Computed values

Within r2SCAN meta-GGA, GeMnTi (space group Pnma, #62) is found to have a calculated band gap of 0.0 eV.

Within r2SCAN meta-GGA, MnB4 (space group Im-3m) is found to have a net magnetic moment of 0.0 μB per atom.

O$_{8}$Si$_{2}$Sr$_{3}$V (space group P-3m1, #164) was studied in r2SCAN+U, where its elastic constant (C11) equals 191 GPa, its elastic constant (C12) equals 63.9 GPa, its elastic constant (C13) equals 56.9 GPa, its elastic constant (C33) equals 260 GPa, its elastic constant (C44) equals 62.5 GPa and its elastic constant (C14) equals -18.0 GPa.

Ag$_{5}$Ca$_{4}$Sc (space group P4/mmm, #123) was studied in r2SCAN meta-GGA, where its states at the Fermi level per eV per atom of its element (Ca 3d) equals 0.82, its states at the Fermi level per eV per atom of its element (Sc 3d) equals 1.20 and its states at the Fermi level per eV per atom of its element (Ag 4d) equals 0.039.

Within r2SCAN with HSE06 band edges, an O vacancy in lanthanum disilicate (space group P1, #1) (Wyckoff site 1a, x = 0.64, y = 0.04, z = 0.01) (remark: further charges may be stable) is found to have a zero phonon line (hole capture at charge 0) of 3.24 eV, a relaxation energy (hole capture at charge 0) of 1.37 eV, a mean phonon energy (hole capture at charge 0) of 69 meV, a lower bound on the Huang Rhys factor (hole capture at charge 0) of 20.0, a classical barrier to nonradiative capture (hole capture at charge 0) of 0.64 eV and an emission peak if radiative (hole capture at charge 0) of 1.87 eV.

Within r2SCAN+rVV10, Pca21 PtGeSe(010) on Fd-3m ZnGa2O4(100) is found to have a shortest distance across of 2.21 Å and an interface dipole of 0.360 eV.

Ca$_{2}$P$_{3}$Rh$_{7}$Sc (space group I-4m2, #119) was studied in r2SCAN meta-GGA, where its field gradient Vzz (Ca) equals -1.21 ×10²¹ V/m², its field gradient's asymmetry (Ca) equals 0.14, its quadrupole coupling size (Ca) equals 1.19 MHz, its highest NQR line (Ca) equals 0.255 MHz, its field gradient Vzz (Sc) equals -0.70 ×10²¹ V/m² and its field gradient's asymmetry (Sc) equals 0.00.

Ge$_{2}$Ti$_{2}$VZr (space group P4mm, #99) was studied in PET-OMat-S (machine-learned potential), where its lowest optical phonon at the zone centre (negative if imaginary) equals 106.9 cm⁻¹.

SrSc(BO3)2 (space group R-3) was studied in HSE06 hybrid DFT, where its calculated band gap equals 0.0 eV.

Within r2SCAN meta-GGA, B$_{10}$Rh$_{14}$Sr$_{5}$ (space group Fmmm, #69) is found to have a permittivity at 633 nm (ε1) of 2.0 and a permittivity at 633 nm (ε2) of 17.

Within OFR2, Ge$_{4}$Hf$_{4}$PdPt$_{3}$ (space group P-43m, #215) is found to have a mean electron effective mass of 0.87 electron masses.

CrFeV$_{4}$ (space group C2/m, #12) was studied in r2SCAN meta-GGA, where its volume equals 12 Å³ per atom.

Within r2SCAN meta-GGA, calcium stannate (space group R3c, #161) is found to have a density of 5.43 g/cm³ and a cohesive energy of 5.25 eV/atom. In the lab, CaSnO3 (perovskite type, Pnma) shows a density of 5.572 g/cm³ (X-ray cell volume).

Bi$_{4}$Pd$_{6}$Sr (space group P-6m2, #187) was studied in r2SCAN meta-GGA, where its absorption of a small sphere in water (400 to 700 nm) equals 23 μm²/μm³ and its absorption of a small sphere in water (700 to 1350 nm) equals 5.8 μm²/μm³.

Within DFT-LDA, CrFe$_{3}$Zr$_{2}$ (space group R-3m, #166) (remark: not the ground state; doubtful: it relaxed to a cell whose proportions differ from the given one's by over 8%) is found to have a density of states within about 0.2 eV of the Fermi level of 1.245 states/eV per atom, a spin polarisation near the Fermi level of -7.81 % and a largest spin moment on one atom of 0.125 μB.

Within r2SCAN+U, Mn3O4 (space group I41/amd) is found to have a largest altermagnetic splitting of 0.19 eV and a mean altermagnetic splitting of 0.038 eV.

Within r2SCAN meta-GGA, Ni9Pt2Sb (space group P-3m1) is found to have a shear modulus of 86 GPa and a Young's modulus of 225 GPa.

Within r2SCAN meta-GGA, Ca$_{3}$P$_{14}$Si$_{8}$ (space group P2$_{1}$/c, #14) is found to have an electron mass (at 15° from c) of 0.58 m_e, an electron mass (along b) of 1.2 m_e and an electron mass (at 15° from the normal to the bc plane) of 2.3 m_e.

perovskite europium titanate (space group Pm-3m, #221) was studied in r2SCAN meta-GGA, where its largest spin moment within a sphere equals 6.68 μB.

SrCa4Se5 (space group C2/m) was studied in r2SCAN+rVV10, where its rms displacement along one axis at 0 K (Sr) equals 0.042 Å, its rms displacement along one axis at 0 K (Ca) equals 0.052 Å and its rms displacement along one axis at 0 K (Se) equals 0.043 Å.

a CrN$_{2}$TiW$_{2}$(110) slab (space group P4mm, #99) (8.4 Å thick layer) was studied in r2SCAN meta-GGA, where its work function equals 3.9 eV.

cubic ScSe (100) deposited on cubic ScS (100) was studied in r2SCAN+rVV10, where its work of separation equals 0.602 J/m², its shortest distance across equals 2.82 Å and its contact potential equals 0.186 eV.

LaMg$_{2}$N$_{4}$V (space group Pmn2$_{1}$, #31) was studied in r2SCAN meta-GGA, where its hole mass (along a) equals 0.92 m_e, its hole mass (along b) equals 3.4 m_e and its hole mass (along c) equals 6.5 m_e.

Within DFT-LDA, HfS2 (space group R-3m) (-0.5% uniaxial strain along [0001]) is found to have a calculated smallest direct gap of 1.741 eV.

Within DFT-LDA, CSi$_{2}$ (space group I4$_{1}$/amd, #141) is found to have a volume of 13 Å³ per atom.

sternbergite (AgFe$_{2}$S$_{3}$) (space group Cmce, #64) was studied in r2SCAN meta-GGA, where its depth of absorption at 30.4 nm by TDDFT equals 36.0 nm, its depth of absorption at 58.4 nm by TDDFT equals 13.5 nm, its reflectance at 30.4 nm by TDDFT equals 0.26 % and its reflectance at 58.4 nm by TDDFT equals 8.1 %.

Within r2SCAN meta-GGA, N$_{2}$SrZr (space group P4/nmm, #129) is found to have a gap slope with pressure of -5.4 meV/GPa, a calculated gap slope with log volume of 0.62 eV, a calculated least direct gap slope with log volume of 0.62 eV and a hydrostatic bulk modulus of 116 GPa.

iron disilicide (space group Fm-3m, #225) was studied in r2SCAN meta-GGA, where its mean spins with what they induce (Fe) equals 0.97 μB.

Within r2SCAN meta-GGA, Ag$_{2}$CdS$_{4}$Si (space group Pmn2$_{1}$, #31) is found to have a gap slope with pressure of 40.0 meV/GPa, a calculated gap slope with log volume of -2.41 eV, a calculated least direct gap slope with log volume of -2.41 eV and a hydrostatic bulk modulus of 60.3 GPa.

MnS$_{6}$ScY$_{2}$ (space group P2$_{1}$/c, #14) was studied in r2SCAN meta-GGA, where its electron density of states mass equals 4.0 m_e, its effective density of conduction states at 300 K equals 2e+20 per cm³, its distance to the next conduction band of its spin equals 0.00 eV, its hole mass equals 4.3 m_e, its hole density of states mass equals 6.1 m_e and its effective density of valence states at 300 K equals 3.8e+20 per cm³.

GaNiW$_{6}$ (space group Pm-3, #200) was studied in r2SCAN meta-GGA, where its density equals 17.01 g/cm³, its mean distance to the nearest neighbour equals 2.539 Å, its lattice constant a equals 4.936 Å and its mean distance from the W site to its 14 nearest neighbours equals 2.868 Å.

Within r2SCAN meta-GGA, an Al$_{3}$Ir(001) slab (space group Cmcm, #63) (8.4 Å thick layer) is found to have a work function of 4.3 eV.